compound	symmetry	case	method	result
H-LaBO3	P21/m	(001) surface, ending in 2 O over La	r²SCAN	occupied surface-state energy relative to the VBM 0.26 eV; isotropic part of the surface stress tensor (positive for tension) 1.9 N/m
(1 1 0)-oriented rutile-type nickel(II) fluoride surface	-	top layer F, then Ni2F2	r2SCAN+U	occupied surface-state energy relative to the VBM 0.85 eV; empty surface state depth below E_C 0.77 eV; isotropic part of the surface stress tensor (positive for tension) 0.5 N/m
(1 1 1)-oriented Ba2MgSeO6 surface	No. 225	top layer a half layer of Mg, then Ba	r²SCAN	occupied surface-state energy relative to the VBM 0.13 eV; isotropic part of the surface stress tensor (positive for tension) -0.6 N/m
(1 1 0)-oriented Ba2Cu3VS6 surface	No. 15	top layer S, then S and Ba	r²SCAN	occupied surface-state energy relative to the VBM 0.16 eV; isotropic part of the surface stress tensor (positive for tension) 0.2 N/m